First-principles data

According to r2SCAN+rVV10 with HSE06 band edges, the 2D heterostructure MoSeTe/PdSe2 has a conduction band offset of the top layer with respect to the bottom layer of 0.202 eV.

At the r2SCAN+rVV10 with HSE06 band edges level, the 2D heterostructure ZrSeS/PtSeS shows a conduction band offset of the top layer with respect to the bottom layer of -0.268 eV.